Calculated properties

Be3HgTe4 in P-43m | hybrid DFT (HSE06) | volume of the conventional unit cell: 202.5 Å³ | number of atoms in the cell: 8
chalcopyrite zinc tin phosphide in I-42d | DFT (r2SCAN) | unit cell volume: 361.0 Å³ | number of formula units Z: 4
TiSn₂S₆ in P-3m1 | PBE+D3(BJ) | unit cell volume (Z = 1): 190.3 Å³ | volume per atom: 21.15 Å³
W₃Cu₂Al₃ in P3m1 | DFT (r2SCAN) | unit cell volume (Z = 1): 124.3 Å³
YbIrSb in Pnma | DFT (r2SCAN) | volume of the conventional unit cell (Z = 4): 252.5 Å³
strontium peroxide in I4/mmm | revTPSS | cell volume V (Z = 2): 83.88 Å³
NaVSe2 in R-3m | DFT (LDA) | volume of the unit cell (hexagonal axes): 235.8 Å³ | number of formula units Z: 3
Al2NP in P3m1 | MACE-MPA-0 (machine-learned potential) | volume of the conventional unit cell: 182.8 Å³ | number of formula units Z: 3
Hf₃Si₃N₈ in Pm | DFT-PBE | unit cell volume (14 atoms): 188.5 Å³
Heusler Co2MnSb in Fm-3m | DFT-PBE | unit cell volume (Z = 4): 217.9 Å³
HgZn₂Cl₆ in C2/m | r2SCAN+rVV10 | cell volume V: 429.7 Å³ | number of atoms in the cell: 18
CsNaCa₄SiAs₂ in P2/m | DFT (r2SCAN) | volume of the unit cell (18 atoms): 617.8 Å³
Hf₄IrNi₃ in R-3m | MACE-MPA-0 (machine-learned potential) | cell volume (hexagonal axes): 398.7 Å³ | number of formula units Z: 3 | volume per atom: 16.61 Å³
HfSnSi₂O₈ in Cmmm | PET-MAD-S 1.6+D3(BJ) (machine-learned potential) | volume of the unit cell (Z = 2): 238.2 Å³ | volume per atom: 9.924 Å³
rock-salt niobium carbide | PET-OMat (a learned potential that was trained on PBE), at its own relaxed structure and not DFT's | volume of the conventional unit cell (8 atoms): 91.44 Å³
Co₃Si₂ in C2/m | DFT (r2SCAN) | unit-cell volume (10 atoms): 112.5 Å³
yttrium oxide in C2/m | DFT (r2SCAN) | unit-cell volume (10 atoms): 135.3 Å³ | volume per atom: 13.53 Å³
Ag₃Au₄Al in P4/mmm | DFT (r2SCAN) | volume of the unit cell: 136.4 Å³ | number of atoms in the cell: 8 | volume per atom: 17.05 Å³
YInScAlN₄ in Cm | DFT-PBEsol | unit cell volume: 229.4 Å³ | number of atoms in the cell: 16
Mn₅Co₆Si in Immm | DFT (r2SCAN) | conventional cell volume: 270.4 Å³ | number of atoms in the cell: 24
Ag₃ZrTe₄ in P-43m | r2SCAN+rVV10 | cell volume V (8 atoms): 253.3 Å³
IrAl₈ in I4/mmm | DFT (r2SCAN) | volume of the conventional unit cell (Z = 2): 273.2 Å³
LiO in C2/m | r2SCAN+D4 | conventional cell volume (8 atoms): 69.59 Å³
KCdF₂Br in P4/mmm | vdW-DF-cx | conventional cell volume (Z = 1): 109.7 Å³ | volume per atom: 21.95 Å³
Na₂Co₃Ni₉As₇ in P-6 | DFT (r2SCAN) | unit cell volume (Z = 1): 281.4 Å³
Pt₃S₂O₂Te₂ in Cm | DFT-PBEsol | volume of the unit cell (18 atoms): 303.9 Å³
HfIn in P4/nmm | r2SCAN+SOC | unit-cell volume (4 atoms): 90.17 Å³
MgSnN2 in R3m | DFT (LDA) | unit cell volume (hexagonal axes): 164.0 Å³ | number of formula units Z: 3 | volume per atom: 13.67 Å³
LaAu₄ in I4/mmm | r2SCAN+rVV10 | conventional cell volume (Z = 2): 213.3 Å³
Sr₂AuIn₂ in Amm2 | DFT (r2SCAN) | cell volume V: 298.0 Å³ | number of atoms in the cell: 10
In₃AlO₆ in R-3 | DFT (r2SCAN) | unit cell volume (hexagonal axes): 709.8 Å³ | number of formula units Z: 6 | volume per atom: 11.83 Å³
MnPd₂ in C2/m | r2SCAN+rVV10 (remark: not the ground state) | volume of the unit cell: 177.3 Å³ | number of formula units Z: 4